DFT results

silver aluminium selenide (Amm2, orthorhombic) / mBEEF (remark: doubtful: it includes the strain energy of another functional's geometry) / total-energy difference E − E(ordered I-42d): 155.5 meV per atom